{"compound": "Hf3Rh3Ni2B", "space_group": "No. 189", "system": "neutral Rh-on-Ni antisite, calculated in a cell of 27 atoms", "method": "r²SCAN", "electronic DOS in a window of about ±0.4 eV centered on the Fermi energy [states/eV per atom]": 0.444}
{"compound": "Tl3OsBr7", "space_group": "No. 1", "method": "HSE06", "calculated electronic band gap [eV]": 1.29}
{"compound": "CaMgAl3", "space_group": "I-4m2", "method": "r²SCAN", "principal component of the electric field gradient at the calcium site [×10²¹ V/m²]": 1.11, "η of the EFG at Ca": 0.00, "Ca quadrupolar coupling constant CQ (absolute value) [MHz]": 1.10, "max. NQR freq. (Ca) [MHz]": 0.235, "principal component of the electric field gradient at the magnesium site [×10²¹ V/m²]": -0.88, "η of the EFG at Mg": 0.00}
{"compound": "Ta5CuAl4", "space_group": "No. 123", "method": "LDA", "remark": "doubtful: it includes the strain energy of another functional's geometry", "formation energy per atom [eV per atom]": -0.15}
{"compound": "BaNbP2O8", "space_group": "No. 12", "system": "+2.25% strain along [100], no Poisson relaxation", "method": "MACE-MPA-0 (machine-learned potential)", "lowest q = 0 optical phonon frequency ν_opt (minus sign if imaginary) [cm^-1]": 16.99}
{"compound": "Cu9Al3Ge", "space_group": "No. 176", "method": "r²SCAN", "average interband ε2 from 800 to 2500 nm": 33.4, "volume-normalized absorption cross-section of a small spherical particle in water, averaged over λ = 700–1350 nm [μm² per μm³]": 3.8, "volume-normalized absorption cross-section of a small spherical particle in water, averaged over λ = 400–700 nm [μm² per μm³]": 17.7}
{"compound": "Cu3PSe2S2", "space_group": "No. 31", "system": "negative charge carriers (e⁻)", "method": "HSE06+SOC", "S (900 K, doping 1e+18 cm⁻³) [uV/K]": -717, "S (900 K, doping 1e+19 cm⁻³) [uV/K]": -519, "S (900 K, doping 1e+20 cm⁻³) [uV/K]": -322, "S (900 K, doping 1e+21 cm⁻³) [uV/K]": -136}
{"compound": "Ti4WMo3C4", "space_group": "No. 160", "method": "r2SCAN+SOC", "average volume per atom [Å^3/atom]": 12.6}
{"compound": "Rh5In6", "space_group": "No. 71", "method": "r²SCAN", "Rh 4d contribution to N(EF) in states per eV per Rh atom": 0.52, "In 5s contribution to N(EF) in states per eV per In atom": 0.025, "In 5p contribution to N(EF) in states per eV per In atom": 0.22}
{"compound": "KNaCmF6", "space_group": "No. 147", "method": "r2SCAN shifted to the HSE06 gap", "calculated excess of the optical onset over the energy gap [eV]": 0.12, "direct optical absorption onset E_onset at 10 μm⁻¹ [eV]": 2.25, "optical absorption coefficient for vertical transitions at a wavelength of 589 nm [per μm]": 0.00, "photovoltaic efficiency limit of a 0.5 μm film from direct optical transitions [%]": 16.7}
{"compound": "cubic perovskite barium titanate(110)", "system": "terminated by half a layer of O over BaTiO, from the bulk band edges", "method": "HSE06", "surface ionization potential [eV]": 6.92}
{"compound": "L12 NbCo3", "space_group": "No. 221", "method": "HSE06", "average volume per atom [Å^3/atom]": 11.5}
{"compound": "Sc5Co4Ni", "space_group": "No. 123", "system": "under uniaxial strain of +1.6% in the [100] direction", "method": "SevenNet-l3i5 (machine-learned potential)", "lowest q = 0 optical phonon frequency ν_opt (minus sign if imaginary) [cm^-1]": 45.50}
{"compound": "Mg30ZnCrO32", "space_group": "No. 123", "method": "r2SCAN+U shifted to the HSE06 gap", "RI at 589 nm (polarization ⊥ c)": 1.72, "real part of the refractive index for E ∥ c at 589 nm": 1.74}
{"compound": "Ag8Hg4Sn3MoSe16", "space_group": "No. 8", "method": "HSE06", "calculated electronic band gap [eV]": 0.44}
{"compound": "K2S3 (potassium trisulfide)", "space_group": "No. 36", "method": "r²SCAN", "remark": "signs depend on the cell's orientation", "nonlinear optical coefficient d33 [pm/V]": -45.3, "nonlinear optical coefficient d31 [pm/V]": -39.7, "nonlinear optical coefficient d32 [pm/V]": -3.57}